DFT results

1. Cu₂Ir₂Pd [#166]: r2SCAN+rVV10 unit cell volume (hexagonal axes) 199.4 Å³, number of formula units Z 3